First-principles data

r2SCAN with spin–orbit coupling gives orthorhombic ZrPdGe in Pnma, No. 62 (remark: The undoped crystal's own electrons and holes change the coefficient by 10 μV/K or more up to 10²⁰ per cm³ at 300 K, up to 10²¹ at 600 K and up to 10²¹ at 900 K, and the second set's often at heavier doping and lower temperature too. Those values, of which some even have their sign reversed, hang on the overlap, and on giving electrons and holes the same relaxation time. HSE06 gives these bands no gap) a undoped conductivity over relaxation time (a, 300 K) of 14 ×10¹⁸ per Ω m s, a undoped conductivity over relaxation time (a, 600 K) of 16 ×10¹⁸ per Ω m s, a undoped conductivity over relaxation time (a, 900 K) of 21 ×10¹⁸ per Ω m s, a undoped conductivity over relaxation time (b, 300 K) of 24 ×10¹⁸ per Ω m s, a undoped conductivity over relaxation time (b, 600 K) of 30 ×10¹⁸ per Ω m s and a undoped conductivity over relaxation time (b, 900 K) of 37 ×10¹⁸ per Ω m s.